1. Cr4Cu2CN (No. 25), +0.75% uniaxial strain along [001]: DFT (PBEsol) (remark: doubtful) net spin moment 0.01 Bohr magnetons per atom
2. V3In (Pm-3n): DFT (r2SCAN) net spin moment 0.48 Bohr magnetons per atom
3. titanium(III) oxyfluoride (TiOF) (No. 84): DFT (r2SCAN) (remark: the magnetic order is undecided) net spin moment 0.33 Bohr magnetons per atom
4. NaPt2Zn4 intermetallic (No. 136): DFT (r2SCAN) net spin moment 0.00 Bohr magnetons per atom
5. Ni5Pt6Ga (Immm): DFT (r2SCAN) net spin moment 0.52 Bohr magnetons per atom
6. Ba2Ru3O9 (barium ruthenium oxide) (No. 197): DFT (r2SCAN) net spin moment 0.00 Bohr magnetons per atom
7. hexagonal YGaO3 (No. 185): DFT (r2SCAN) net spin moment 0.00 Bohr magnetons per atom
8. TlPt(SO4)2 (C2/m): DFT (r2SCAN) net spin moment 0.00 Bohr magnetons per atom
9. OsTc5N3 (osmium technetium nitride) (No. 160): DFT (r2SCAN) net spin moment 0.00 Bohr magnetons per atom
10. B2 nitinol (No. 221): BEEF-vdW net spin moment 0.00 Bohr magnetons per atom
11. Nb3C (niobium carbide) (No. 182): DFT (r2SCAN) net spin moment 0.00 Bohr magnetons per atom
12. Y5Au2 intermetallic (No. 15): DFT (r2SCAN) net spin moment 0.00 Bohr magnetons per atom
13. SiP2O7 (C2): DFT (r2SCAN) net spin moment 0.00 Bohr magnetons per atom
14. Ni2GeO4 (Fd-3m): DFT (r2SCAN) net spin moment 0.00 Bohr magnetons per atom
15. NaCu3S2 (sodium copper sulfide) (No. 166): r2SCAN+rVV10 net spin moment 0.00 Bohr magnetons per atom
16. LiCeIn2Cl6 (lithium cerium indium chloride) (No. 12): r2SCAN+U net spin moment 0.10 Bohr magnetons per atom
17. NaLiUCl6 (sodium lithium uranium chloride) (No. 163): r2SCAN+U net spin moment 0.22 Bohr magnetons per atom
18. Ba2MgP2 (barium magnesium phosphide) (No. 36): r2SCAN+rVV10 net spin moment 0.00 Bohr magnetons per atom
19. Sr2MnIr3Ge4 (strontium manganese iridium germanide) (No. 115): DFT (r2SCAN) net spin moment 0.00 Bohr magnetons per atom
20. KAgPuCl6 (P-31c): r2SCAN+rVV10 net spin moment 0.00 Bohr magnetons per atom
21. CoAu7Si2 (cobalt gold silicide) (No. 139), on the lattice of CoPt7Si2: DFT (PBEsol) net spin moment 0.17 Bohr magnetons per atom
22. Ba2ScFeO6 (Fm-3m): hybrid DFT (HSE06) (remark: not the ground state) net spin moment 0.30 Bohr magnetons per atom
23. TiMn2Fe5 intermetallic (No. 139), +3% biaxial strain in the (001) plane: DFT (r2SCAN) (remark: doubtful) net spin moment 2.41 Bohr magnetons per atom
24. AgAlSnS4 (silver aluminum tin sulfide) (No. 74): r2SCANh net spin moment 0.00 Bohr magnetons per atom